Calculated properties

* monoclinic ordered MoS<sub>1.25</sub>Te<sub>0.25</sub>Se<sub>0.5</sub> in Pm, No. 6: PBE+D3(BJ) unit cell volume (12 atoms) 223.7 Å³
* lithium niobite (NbLiO<sub>2</sub>): DFT (PBE) cell volume 77.64 Å³, number of atoms in the cell 8
* tetragonal Al<sub>3</sub>Ag in I4/mmm, No. 139: r2SCAN meta-GGA unit cell volume 132.2 Å³, number of formula units Z 2
* cubic Cu<sub>4</sub>ZnRh in F-43m, No. 216: LAK unit cell volume (Z = 4) 316.8 Å³, volume per atom 13.20 Å³
* Sr3Sb2P in P-62m: r2SCAN meta-GGA unit-cell volume 413.0 Å³, number of atoms in the cell 12
* CrVBO5 in C2/c: r2SCAN meta-GGA conventional cell volume 306.2 Å³, number of atoms in the cell 32
* DyIr2Si2 in I4/mmm: r2SCAN meta-GGA unit cell volume (10 atoms) 163.1 Å³
* AgFeS2 in P-4m2: r2SCAN+rVV10 volume of the conventional unit cell (4 atoms) 81.84 Å³
* Li3ScNi2 in P3m1: r2SCAN meta-GGA unit cell volume 1218 Å³, number of atoms in the cell 72
* orthorhombic CaLiAs in Pnma, No. 62: r2SCAN+rVV10 unit cell volume (Z = 4) 243.0 Å³, volume per atom 20.25 Å³
* BaGeAs2O8 in C2/m: HSE06 hybrid DFT conventional cell volume 340.1 Å³, number of formula units Z 2
* rock-salt SrO in Fm-3m: SevenNet-l3i5+D3(BJ) (machine-learned potential) volume of the unit cell (8 atoms) 137.4 Å³